DFT results

Formula  Space group  System  Functional  Remark  Result
Na3DyCl6  P21/c  Dy on Na's site, site 4e at 0.21 0.09 0.74  r2SCAN+rVV10 with HSE06 band edges  4f levels left out  transition level above valence band (+2/+1) 4.91 eV; transition level below conduction band (+2/+1) 1.86 eV; transition level above valence band (+1/0) 5.44 eV; transition level below conduction band (+1/0) 1.32 eV; transition level above valence band (0/-1) 6.19 eV; transition level below conduction band (0/-1) 0.58 eV
Li2PtH6  Fm-3m  Cd substitutional on Li  HSE06 hybrid DFT  -  transition level above valence band (+1/0) 3.86 eV; transition level below conduction band (+1/0) 0.03 eV
MgSO4  Cmcm  Zn substitutional on Mg  r2SCAN with HSE06 band edges  -  transition level above valence band (0/-1) 7.04 eV; transition level below conduction band (0/-1) 0.74 eV; transition level above valence band (-1/-2) 7.13 eV; transition level below conduction band (-1/-2) 0.66 eV
AgMg2InS4  I-42m  Zn substitutional on In  r2SCAN with HSE06 band edges  further charges may be stable  transition level above valence band (+1/-1) 0.58 eV; transition level below conduction band (+1/-1) 2.24 eV
wurtzite CdSe  P63mc  interstitial Cd  HSE06 hybrid DFT  further charges may be stable  transition level above valence band (+2/+1) 1.44 eV; transition level below conduction band (+2/+1) 0.14 eV
trirutile-type Li2GeF6  -  interstitial F  HSE06 hybrid DFT  -  transition level above valence band (+1/0) 1.07 eV; transition level below conduction band (+1/0) 7.74 eV; transition level above valence band (0/-1) 3.28 eV; transition level below conduction band (0/-1) 5.54 eV
diamond (C)  -  substitutional Ga dopant  r2SCAN with HSE06 band edges  further charges may be stable  transition level above valence band (0/-1) 1.32 eV; transition level below conduction band (0/-1) 3.99 eV
BaCa2(CO3)2F2  Cmcm  F antisite on the O site, site multiplicity 16, Wyckoff letter h, frac. coords 0.2 0.16 0.13  r2SCAN with HSE06 band edges  -  transition level above valence band (+1/-1) 3.56 eV; transition level below conduction band (+1/-1) 3.22 eV
cubic spinel ZnIn2O4  -  interstitial In  r2SCAN with HSE06 band edges  further charges may be stable  transition level above valence band (+3/+2) 2.71 eV; transition level below conduction band (+3/+2) 0.24 eV; transition level above valence band (+2/+1) 2.84 eV; transition level below conduction band (+2/+1) 0.11 eV; transition level above valence band (+1/0) 2.92 eV; transition level below conduction band (+1/0) 0.03 eV
ordered Hf0.5Zr0.5O2  Pc  Sc substitutional on Hf adjacent to a Sc substitutional on Hf, ordered alloy phase  PBE0  the host may rearrange around Sc_Hf–Sc_Hf(+1)  transition level above valence band (+1/0) 0.90 eV
ordered In0.5Al0.5N  Pmc21  Mg substitutional on Al  r2SCAN with HSE06 band edges  further charges may be stable  transition level above valence band (0/-1) 0.43 eV; transition level below conduction band (0/-1) 2.08 eV
Ti2Pd2AlSb  I-42d  Se substitutional on Sb  r2SCAN with HSE06 band edges  further charges may be stable  transition level above valence band (+1/0) 0.85 eV; transition level below conduction band (+1/0) 0.02 eV
o-HfO2  Pca21  Zr substitutional on Hf adjacent to a Mg substitutional on Hf  HSE06 hybrid DFT  the host may rearrange around Mg_Hf–Zr_Hf(+1)  transition level above valence band (+1/0) 0.71 eV; transition level below conduction band (+1/0) 5.37 eV
amorphous Zr2Al2O7  -  C on O's site, mean over sites  r2SCAN meta-GGA  the same calculation in HSE06 failed its lab check; a learned potential made the glass  transition level above valence band (0/-2) 2.66 eV; transition level above valence band (+2/-1) 2.31 eV; transition level above valence band (+1/-2) 2.55 eV
glassy ZrO (atomic ratio Zr:O = 33.3:66.7)  -  B interstitial, mean of the individual site values  HSE06 hybrid DFT  this method failed its lab check; a learned potential made the glass  transition level above valence band (+3/+1) 4.21 eV; transition level below conduction band (+3/+1) 1.00 eV
Ga7BN8  Cm  Cr substitutional on Ga, 4b (0.34, 0.24, 0.17)  r2SCAN with HSE06 band edges  -  transition level above valence band (+3/+2) 0.37 eV; transition level below conduction band (+3/+2) 3.02 eV; transition level above valence band (+2/+1) 0.80 eV; transition level below conduction band (+2/+1) 2.59 eV; transition level above valence band (+1/0) 1.89 eV; transition level below conduction band (+1/0) 1.51 eV